Simulation summary

TiBi [P4/nmm, No. 129]
functional: PBEsol+DMFT
γel: 3.976 mJ/(mol K²)

Pd₂InSn [Pmmn, No. 59]
functional: DFT-r2SCAN
energy above the convex hull: 46 meV/atom
crystal binding energy relative to isolated atoms: 3.96 eV per atom
Fermi-level density of states: 0.46 per eV per atom
Sommerfeld constant without mass enhancement: 4.32 mJ/(mol K²)
density ρ: 9.19 g cm⁻³
formation energy per atom including spin-orbit coupling: -0.489 eV per atom

BaCuSO [Pmmm, No. 47]
functional: PBEsol+DMFT
γel: 4.520 mJ/(mol K²)

CoSi₂ [I4/mcm, No. 140]
functional: PBEsol+DMFT at 600 K with a fixed double counting
magnetic-ion character at the poorer band edge in DMFT, set to 0 if gapless or if a wide band determines the gap: 0.00 %
electronic heat capacity coefficient by DMFT: 2.94 mJ/(mol K²)
observed: CoSi2 (Fm-3m): Sommerfeld coefficient 3.69 mJ/(mol K²) (low-temperature specific heat)

Hf2TiGa2 [P4/mbm], (100) surface, 6.9 Å film
functional: PBEsol+DMFT
γel: 27.445 mJ/(mol K²)

non-crystalline Ti₂₁.₂Nb₈.₅Ta₁.₉O₆₈.₄
functional: r2SCAN+rVV10
remark: a learned potential made the glass
vibrational entropy at room temperature: 2.16 k_B per atom
zero-point energy (ZPE): 73.7 meV/atom

non-crystalline Hf₁₃.₄Ti₉.₉Ta₈.₆O₆₈.₁
functional: r2SCAN+rVV10
remark: a learned potential made the glass
vibrational entropy at room temperature: 2.31 k_B per atom
zero-point energy (ZPE): 71.6 meV/atom

K2Mn3(HPO3)4 [R-3m]
functional: r2SCAN+U
molar heat capacity at constant volume at 50 K: 80 J/(mol K)
molar heat capacity at constant volume at 100 K: 202 J/(mol K)
molar heat capacity at constant volume at 200 K: 322 J/(mol K)
molar heat capacity at constant volume at 298 K: 392 J/(mol K)
molar heat capacity at constant volume at 600 K: 510 J/(mol K)
molar heat capacity at constant volume at 1000 K: 568 J/(mol K)

MnGa2AsO8 [Cmmm]
functional: r2SCAN+U
energy above the convex hull: 93 meV/atom
Fermi-level density of states: 0.37 per eV per atom
Sommerfeld constant without mass enhancement: 10.4 mJ/(mol K²)
density ρ: 5.70 g cm⁻³

Ba₂MoO₄ [I4/mmm, No. 139]
functional: DFT-r2SCAN
energy above the convex hull: 0.0 meV/atom
crystal binding energy relative to isolated atoms: 5.71 eV per atom
Fermi-level density of states: 0.19 per eV per atom
Sommerfeld constant without mass enhancement: 3.22 mJ/(mol K²)
density ρ: 6.57 g cm⁻³

FeCo2B [Pnma], -0.5% biaxial strain in the (100) plane
functional: PBEsol+DMFT
γel: 47.88 mJ/(mol K²)

TiZrSeTe3 [P3m1]
functional: PBEsol+DMFT
γel: 3.924 mJ/(mol K²)

ScRuCuZn [Pmmm, No. 47]
functional: DFT-r2SCAN
energy above the convex hull: 36 meV/atom
crystal binding energy relative to isolated atoms: 4.25 eV per atom
Fermi-level density of states: 0.20 per eV per atom
Sommerfeld constant without mass enhancement: 1.92 mJ/(mol K²)
density ρ: 7.90 g cm⁻³

Y₃Pt₂Zn₃ [P-62m, No. 189]
functional: DFT-r2SCAN
energy above the convex hull: 96 meV/atom
crystal binding energy relative to isolated atoms: 4.32 eV per atom
Fermi-level density of states: 0.61 per eV per atom
Sommerfeld constant without mass enhancement: 11.44 mJ/(mol K²)
density ρ: 8.43 g cm⁻³
formation energy per atom including spin-orbit coupling: -0.787 eV per atom

Ca₆Pd₅Pt [Cmmm, No. 65]
functional: DFT-r2SCAN
energy above the convex hull: 14 meV/atom
crystal binding energy relative to isolated atoms: 3.94 eV per atom
Fermi-level density of states: 0.33 per eV per atom
Sommerfeld constant without mass enhancement: 9.4 mJ/(mol K²)
density ρ: 6.26 g cm⁻³
formation energy per atom including spin-orbit coupling: -0.696 eV per atom

Sr2CuIn [Amm2]
functional: DFT-r2SCAN
energy above the convex hull: 91 meV/atom
crystal binding energy relative to isolated atoms: 2.71 eV per atom
Fermi-level density of states: 0.78 per eV per atom
Sommerfeld constant without mass enhancement: 7.32 mJ/(mol K²)
density ρ: 4.48 g cm⁻³